SrCaNi$_2$As$_2$ (space group P-3m1) | r²SCAN | mean Bader basin volume V$_{Bader}$ of Sr 18.8 Å^3 | mean Bader basin volume V$_{Bader}$ of Ca 13.7 Å^3 | mean Bader basin volume V$_{Bader}$ of Ni 18.0 Å^3 | mean Bader basin volume V$_{Bader}$ of As 26.9 Å^3
TlMnIBr$_2$ (space group P2$_1$/m) | r2SCAN+U+rVV10 | mean Bader basin volume V$_{Bader}$ of Tl 32.1 Å^3 | mean Bader basin volume V$_{Bader}$ of Mn 14.4 Å^3 | mean Bader basin volume V$_{Bader}$ of I 47.8 Å^3 | mean Bader basin volume V$_{Bader}$ of Br 36.6 Å^3
TlSrBr$_2$Cl (space group Cmcm) | r2SCAN+rVV10 | mean Bader basin volume V$_{Bader}$ of Tl 31.3 Å^3 | mean Bader basin volume V$_{Bader}$ of Sr 19.1 Å^3 | mean Bader basin volume V$_{Bader}$ of Br 40.1 Å^3 | mean Bader basin volume V$_{Bader}$ of Cl 34.9 Å^3
NdIrGe$_2$ (space group Immm) | r²SCAN | mean Bader basin volume V$_{Bader}$ of Nd 19.1 Å^3 | mean Bader basin volume V$_{Bader}$ of Ir 22.8 Å^3 | mean Bader basin volume V$_{Bader}$ of Ge 18.8 Å^3
C8H10Cl2MnN4O2 (space group C2/c) | r2SCAN+rVV10 | mean Bader basin volume V$_{Bader}$ of Mn 10.9 Å^3 | mean Bader basin volume V$_{Bader}$ of C 9.0 Å^3 | mean Bader basin volume V$_{Bader}$ of O 18.7 Å^3 | mean Bader basin volume V$_{Bader}$ of N 13.3 Å^3 | mean Bader basin volume V$_{Bader}$ of H 4.5 Å^3 | mean Bader basin volume V$_{Bader}$ of Cl 33.4 Å^3
Mg$_5$SnO$_4$(BO$_3$)$_2$ (space group C2/m) | r²SCAN | mean Bader basin volume V$_{Bader}$ of Mg 4.6 Å^3 | mean Bader basin volume V$_{Bader}$ of Sn 9.7 Å^3 | mean Bader basin volume V$_{Bader}$ of B 1.6 Å^3 | mean Bader basin volume V$_{Bader}$ of O 14.1 Å^3
Ca$_2$Cu$_4$GaGe$_3$ (space group P-4m2) | r²SCAN | mean Bader basin volume V$_{Bader}$ of Ca 13.5 Å^3 | mean Bader basin volume V$_{Bader}$ of Cu 16.0 Å^3 | mean Bader basin volume V$_{Bader}$ of Ga 17.5 Å^3 | mean Bader basin volume V$_{Bader}$ of Ge 21.0 Å^3
La$_2$Pd$_3$Ag$_6$ (space group P-62m) | r²SCAN | mean Bader basin volume V$_{Bader}$ of La 22.8 Å^3 | mean Bader basin volume V$_{Bader}$ of Pd 23.0 Å^3 | mean Bader basin volume V$_{Bader}$ of Ag 19.4 Å^3
scheelite-type calcium tungstate | r²SCAN | mean Bader basin volume V$_{Bader}$ of Ca 11.6 Å^3 | mean Bader basin volume V$_{Bader}$ of W 10.0 Å^3 | mean Bader basin volume V$_{Bader}$ of O 14.1 Å^3
SrPtGa$_6$ (space group P4/mmm) | r²SCAN | mean Bader basin volume V$_{Bader}$ of Sr 19.0 Å^3 | mean Bader basin volume V$_{Bader}$ of Pt 23.7 Å^3 | mean Bader basin volume V$_{Bader}$ of Ga 18.8 Å^3
Co$_6$InAs$_4$ (space group P-6m2) | r²SCAN | mean Bader basin volume V$_{Bader}$ of Co 11.1 Å^3 | mean Bader basin volume V$_{Bader}$ of In 15.9 Å^3 | mean Bader basin volume V$_{Bader}$ of As 15.6 Å^3
CaMgPt4 (space group F-43m) | r²SCAN | mean Bader basin volume V$_{Bader}$ of Ca 12.4 Å^3 | mean Bader basin volume V$_{Bader}$ of Mg 6.8 Å^3 | mean Bader basin volume V$_{Bader}$ of Pt 22.1 Å^3
Nb$_2$Ni$_2$Zn (space group P4/mbm) | r²SCAN | mean Bader basin volume V$_{Bader}$ of Nb 14.2 Å^3 | mean Bader basin volume V$_{Bader}$ of Ni 14.3 Å^3 | mean Bader basin volume V$_{Bader}$ of Zn 14.8 Å^3
BaIrAl$_2$ (space group R3m) | r²SCAN | mean Bader basin volume V$_{Bader}$ of Ba 31.4 Å^3 | mean Bader basin volume V$_{Bader}$ of Ir 43.8 Å^3 | mean Bader basin volume V$_{Bader}$ of Al 12.4 Å^3
Sc2ZnAl2 (space group P4/mbm) | r²SCAN | mean Bader basin volume V$_{Bader}$ of Sc 13.0 Å^3 | mean Bader basin volume V$_{Bader}$ of Zn 26.6 Å^3 | mean Bader basin volume V$_{Bader}$ of Al 21.2 Å^3
Hf$_6$AgAs$_2$ (space group P-62m) | r²SCAN | mean Bader basin volume V$_{Bader}$ of Hf 17.5 Å^3 | mean Bader basin volume V$_{Bader}$ of Ag 23.0 Å^3 | mean Bader basin volume V$_{Bader}$ of As 24.5 Å^3